First-principles data

crystal & space group & method & result \\
\hline
Hf3Nb3H & Pmm2 & r²SCAN & unit-cell volume 124.0 Å³; number of formula units Z 1 \\
TiSn3Se8 (titanium tin selenide) & #10 & rVV10 & volume of the unit cell (12 atoms) 311.4 Å³; volume per atom 25.95 Å³ \\